Task: estimate the r²SCAN result for NbRhIrGa [I-4m2].
Answer: wavelength of the dip in R(λ) 610 nm and minimum reflectance of the dip 51 %

Q: What does r²SCAN give for Zr5Zn4Si4 [I4/m]?
A: The wavelength of the dip in R(λ) is 570 nm and the minimum reflectance of the dip is 48 %.

Q: What does r²SCAN give for tetragonal TiNiRh$_4$Zn$_2$ [P4/mmm, tetragonal]?
A: The wavelength of the dip in R(λ) is 690 nm and the minimum reflectance of the dip is 58 %.

Task: estimate the r²SCAN result for tetragonal Rb$_2$KZnF$_6$ [I4/m, tetragonal].
Answer: wavelength of the dip in R(λ) 740 nm and minimum reflectance of the dip 1 %